DFT-r2SCAN gives orthorhombic MgCaSrP2 [Cmc21] a ρ of 2.85 g/cm³, an energy relative to the most stable decomposition products of -16 meV per atom and an energy of cohesion of 3.74 eV per atom.
r2SCAN+U gives triclinic V2Si2O7 [P-1] a ρ of 3.77 g/cm³ and an energy relative to the most stable decomposition products of 44 meV per atom.